First-principles data

| crystal | symmetry | method | result |
|---|---|---|---|
| V2MnCoP2 | R3m | MACE-MPA-0 (machine-learned potential) | unit cell volume (hexagonal axes, Z = 3) 238.2 Å³; volume per atom 13.23 Å³ |
| trigonal AgCo | P3m1 | PBEsol | unit cell volume (Z = 2) 54.64 Å³ |
| triclinic MgCdCoAs2O8 | P1 | MACE-MPA-0 (machine-learned potential) | unit cell volume 175.7 Å³; number of atoms in the cell 13 |
| tetragonal Na6AsPSe8 | P-4 | PBE | unit cell volume (16 atoms) 408.1 Å³ |